Calculated properties

Formula	Space group	Case	Functional	Result
CaMg2Au4 intermetallic	I4/mmm, no. 139	-	DFT (r2SCAN)	imaginary dielectric function ε_2 (interband only) at 0.5 eV 22; imaginary dielectric function ε_2 (interband only) at 0.75 eV 26; imaginary dielectric function ε_2 (interband only) at 1 eV 29; imaginary dielectric function ε_2 (interband only) at 1.25 eV 34; imaginary dielectric function ε_2 (interband only) at 1.5 eV 28; imaginary dielectric function ε_2 (interband only) at 2 eV 22
Ba4SbAsO	I4mm, no. 107	T/K = 300	r²SCAN+rVV10	lattice contribution to the thermal conductivity 0.85 W m⁻¹ K⁻¹; isotopically pure lattice thermal conductivity 0.85 W m⁻¹ K⁻¹; lattice thermal conductivity at a crystallite size of 100 nm 0.66 W m⁻¹ K⁻¹; lattice thermal diffusivity 0.73 mm²/s; isochoric heat capacity Cv 1.16 MJ/(m³ K); C_v-weighted anharmonic phonon linewidth as % of frequency 5.6